DFT results

Crystal	Space group	Case	Method	Heat of solution of Cu [eV]	Heat of solution of Cu at saturation [eV]	Change of volume by one atom of Cu [Å³]	Excess of the heat at saturation over that from the element [eV]
MgHf2ZrC2N2	I4/mmm	dilute Cu solute	r²SCAN	2.87	3.09	11.3	0.22